Calculated properties

With r2SCAN+rVV10 with HSE06 band edges, we obtain for a rhombohedral CaCN2 (01-12)/orthorhombic YCrO3 (100) heterostructure a barrier height for holes going from CaCN2 to YCrO3 of 0.56 eV and a barrier height for electrons going from YCrO3 to CaCN2 of 0.98 eV. With HSEsol, we obtain for the (1 0 0) face of Ta2Ni3 [#129] (thickness t = 7.8 Å) a theoretical band-gap energy of 0.00 eV.